First-principles data

[DFT-HSE06] a-Hf33.33O66.67, bromine interstitial defect (remark: this method failed its lab check; a learned potential made the glass): standard deviation of the (+1/0) trap level above EV among sites = 0.27 eV, standard deviation of the (0/-1) trap level above EV among sites = 0.44 eV, standard deviation of the (+1/-1) trap level above EV among sites = 0.25 eV
[DFT-r2SCAN] Zr5TaZn4 (P4/mmm): shear modulus = 32.6 GPa, E = 89.4 GPa, transverse contraction ratio = 0.37, density ρ = 7.90 g/cc, bulk modulus = 116 GPa, AU = 10
[DFT-HSE06] LaPd2Al (R-3m): incompressibility = 88 GPa
[CHGNet 0.3.0 (machine-learned potential)] CuPdSr2 (R3m): lowest zone-centre optic mode frequency (negative when imaginary) = 50.53 cm-1
[DFT-HSE06] potassium sesquioxide (Cc): maximum absolute site-projected moment within O spheres = 0.27 μB
[DFT-r2SCAN] olivine-type ZnTm2S4(100), terminated by Tm over 2 S (remark: 4f levels left out): energy of filled surface states above the top of the valence band = 0.35 eV, directionally averaged tensile surface stress = -2.6 N/m
[DFT-r2SCAN] Ag2CmO4 (C2/c): calculated Eg = 0.11 eV
[DFT-r2SCAN] chalcopyrite zinc germanium diarsenide (I-42d), under biaxial strain of +3.6% in the (110) plane, other dimensions fixed: avg. NN distance rNN = 2.486 Å, min. Ge–1NN distance = 2.484 Å, maximum distance from Ge to its first-shell neighbors = 2.512 Å
[DFT-r2SCAN] PdIr2Y4 (R-3m): incompressibility = 102 GPa
[DFT-HSE06] calcium metavanadate (Pnma): calculated Eg = 4.13 eV
[DD-RSH-CAM] Nb2O14S3 (Pna2_1), titanium-on-niobium substitution, position 4a, x/a = 0.12, y/b = 0.62, z/c = 0.05: trap level Et − Ev (3+/2+) = 0.17 eV, trap depth Ec − Et (3+/2+) = 6.91 eV, trap level Et − Ev (0/1−) = 3.38 eV, trap depth Ec − Et (0/1−) = 3.71 eV
[DFT-r2SCAN] CeHf2N4 (Cmcm): N_5d(EF) of Ce in states/(eV·Ce atom) = 0.009, N_4f(EF) of Ce in states/(eV·Ce atom) = 0.016, N_5d(EF) of Hf in states/(eV·Hf atom) = 0.010, N_2p(EF) of N in states/(eV·N atom) = 0.011
[r2SCAN + spin-orbit coupling] NaPaCl6 (R-3): energy separation of the spin-split valence bands = 0.00 meV, α (VB spin splitting) = 0.00 eV Å, spin splitting ΔCB = 0.00 meV, linear spin-splitting coefficient of the conduction band = 0.00 eV Å
[DFT-r2SCAN] TlCsSiF6 (P312): splitting of the top two valence bands = 1.03 eV
[DFT-PBEsol] SnPd3Mg2 (P-3m1): volume per atom = 16.2 A^3/atom
[DFT-r2SCAN] Rh4InSe8 (F-43m) (remark: metallic, and in good metals electrons carry most of the heat): bulk/shear modulus ratio = 5.11, longitudinal elastic wave velocity (vl) = 3.56 km/s, S-wave velocity VS = 1.40 km/s, average elastic wave velocity vm = 1.59 km/s, characteristic Debye temperature Θ = 167 K, minimum lattice thermal conductivity = 0.44 W/mK